Crystal & Symmetry & Theory & Remark & Result & experimental value \\
\hline
a-SiSbSe (atomic ratio Si:Sb:Se = 25:15:60) & - & r2SCAN+rVV10 & a learned potential made the glass & mass density 3.84 g cm⁻³ & - \\
Ni2Pd9Pt & P4/mmm, #123 & r2SCAN & - & ρ 12.2 g cm⁻³ & - \\
ZrNiAsH & P-6m2, #187 & r2SCAN & - & ρ 7.67 g cm⁻³; signed distance to the hull of all other phases (positive above) 36 meV atom⁻¹; D(E_F) 0.06 per eV per atom & - \\
CoIn5 & I4/mcm, #140 & r2SCAN & - & ρ 7.92 g cm⁻³ & - \\
Cu6ZnSi & Fm-3m, #225 & r2SCAN & - & ρ 8.41 g cm⁻³; signed distance to the hull of all other phases (positive above) 20 meV atom⁻¹; cohesive energy E_c 3.75 eV atom⁻¹; D(E_F) 0.28 per eV per atom & - \\
Ba7PbGa32O56 & C2, #5 & r2SCAN & - & ρ 4.98 g cm⁻³; signed distance to the hull of all other phases (positive above) 25 meV atom⁻¹; cohesive energy E_c 5.03 eV atom⁻¹ & - \\
LiC3O3N3H3Cl & R3m, #160 & r2SCAN+rVV10 & - & ρ 1.81 g cm⁻³ & - \\
tungstenite (tungsten(IV) sulfide) & P6_3/mmc, #194 & r2SCAN+rVV10 & - & ρ 7.58 g cm⁻³; signed distance to the hull of all other phases (positive above) -916 meV atom⁻¹; cohesive energy E_c 5.77 eV atom⁻¹ & density 7.5 g/cm³ (tungstenite, hexagonal, 283 K), cohesive energy 5.71 eV per atom (heats of formation) \\
alpha-MnC2O4·2H2O & - & r2SCAN+U+rVV10 & - & ρ 2.45 g cm⁻³; signed distance to the hull of all other phases (positive above) 49 meV atom⁻¹ & - \\
Ba3Sr4Hf6V2Sb2O17 & I4/mmm & r2SCAN & - & ρ 7.63 g cm⁻³; cohesive energy E_c 6.46 eV atom⁻¹; D(E_F) 0.214 per eV per atom & - \\
scandium(III) fluoride (ScF3) & Pm-3m, #221 & r2SCAN & - & ρ 2.59 g cm⁻³; signed distance to the hull of all other phases (positive above) -4220 meV atom⁻¹; cohesive energy E_c 5.92 eV atom⁻¹ & density 2.5 g/cm³, cohesive energy 5.86 eV per atom (heats of formation) \\
a-Hf17.7Ti8.3Si7.3O66.7 & - & r2SCAN+rVV10 & a learned potential made the glass & mass density 6.564 g cm⁻³; elastic modulus (E) 127.026 GPa; mean number of nearest neighbours around a cation 5.640; average bond distance 1.989 angstrom; energy of formation -3.427 eV atom⁻¹ & - \\
La2BN3 & P2_1, #4 & r2SCAN & - & ρ 6.05 g cm⁻³; cohesive energy E_c 6.22 eV atom⁻¹ & - \\
a-Al14.6Sn13.4In9.3O62.7 & - & r2SCAN+rVV10 & a learned potential made the glass & mass density 5.524 g cm⁻³; elastic modulus (E) 124.636 GPa; mean number of nearest neighbours around a cation 5.280; average bond distance 1.998 angstrom; energy of formation -2.284 eV atom⁻¹ & - \\
BiMoSbSe5 & P1, #1 & r2SCAN+rVV10 & - & ρ 6.26 g cm⁻³; signed distance to the hull of all other phases (positive above) 46 meV atom⁻¹; cohesive energy E_c 3.57 eV atom⁻¹ & - \\
manganese disilicide (MnSi2) & Fm-3m, #225 & r2SCAN & - & ρ 4.374 g cm⁻³; mean nearest-neighbour distance 2.393 angstrom; cell parameter a 5.526 angstrom; mean bond length between the Mn site and its 8 nearest neighbours 2.393 angstrom & MnSi2 (phase not stated): density 5.24 g/cm³ (286 K) \\
CaAl2Se2S2 & Cccm, #66 & r2SCAN & - & ρ 3.16 g cm⁻³; signed distance to the hull of all other phases (positive above) 15 meV atom⁻¹; cohesive energy E_c 4.40 eV atom⁻¹ & - \\
LaCo4B & P6/mmm, #191 & r2SCAN & - & ρ 8.26 g cm⁻³; cohesive energy E_c 4.93 eV atom⁻¹ & - \\
KDySe2 & R-3m, #166 & r2SCAN+rVV10 & - & ρ 5.26 g cm⁻³; signed distance to the hull of all other phases (positive above) -199 meV atom⁻¹ & - \\
Mn2NTe & P4/nmm & r2SCAN & - & ρ 5.57 g cm⁻³; signed distance to the hull of all other phases (positive above) 88 meV atom⁻¹; cohesive energy E_c 3.89 eV atom⁻¹; D(E_F) 0.32 per eV per atom & - \\
ZrCaHfCu metallic glass (atomic ratio Zr:Ca:Hf:Cu = 41:27:23:9) & - & r2SCAN & a learned potential made the glass & mass density 5.985 g cm⁻³; mean number of nearest neighbours 11.883; average bond distance 3.303 angstrom; energy of formation 0.209 eV atom⁻¹ & - \\
NaVCl4 & C2/c, #15 & r2SCAN+U+rVV10 & - & ρ 2.51 g cm⁻³ & - \\
Mn2Ga5 & P4/mbm & r2SCAN & - & ρ 7.32 g cm⁻³; signed distance to the hull of all other phases (positive above) 18 meV atom⁻¹; cohesive energy E_c 3.10 eV atom⁻¹; D(E_F) 0.35 per eV per atom & - \\
a-B27.1Si6.2Al5.4O61.2 & - & r2SCAN+rVV10 & a learned potential made the glass; the cells have voids & mass density 2.02 g cm⁻³ & - \\